Q: What does GGA-PBEsol give for Fe$_{2}$OS [C2/m]?
A: The unit cell volume (Z = 2) is 91.17 Å³.